First-principles data

Compound & Symmetry & Theory & Cell volume [Å³] & Number of formula units Z \\
\hline
GeO₂ (germanium dioxide) & I4₁/amd & optB88-vdW & 131.6 & 4 \\